DFT results

(101) Ho₆Ni₂Sn surface (Immm, #71), top layer half a layer of Sn, then HoNi | r²SCAN | average surface stress (f_xx + f_yy)/2 (positive in tension): -0.1 N/m